[r2SCAN+rVV10 shifted to the HSE06 gap] Sm2TlLiS4 (space group Cmcm, No. 63) (remark: 4f levels left out): calculated onset above band gap = 0.30 eV, onset of direct absorption at 10 per μm = 3.39 eV, direct absorption at 589 nm = 0.00 per μm, efficiency of an ideal solar cell 0.5 μm thick by direct absorption = 10.0 %
[r2SCAN+U+rVV10] Ca4Cu3Am2O8Cl4 (space group I4/mmm): sizes of spin moments (with spin-orbit coupling, Am) = 5.05 μB
[r²SCAN] RhPt7Cu4 (space group P-3m1): formation energy = -0.12 eV per atom
[r²SCAN] Be2KF5 (space group C2, No. 5): quadrupole coupling size (Be) = 0.479 MHz, highest NQR line (Be) = 0.240 MHz